Simulation summary

| crystal | symmetry | theory | result |
|---|---|---|---|
| HfZrCSi | P4/mmm | DFT (PBEsol) | unit cell volume 62.58 Å³; number of formula units Z 1; volume per atom 15.65 Å³ |
| SrZrN₂ | I4̄2d | DFT (PBEsol) | unit cell volume (Z = 4) 279.2 Å³ |
| Ga₂TeSe | R3m | vdW-DF3-opt2 | unit cell volume (hexagonal axes) 332.3 Å³; number of formula units Z 3 |
| LaCu₃Ga₂Rh₂O₁₂ | Pn3̄ | r2SCAN meta-GGA | unit cell volume (Z = 2) 403.2 Å³ |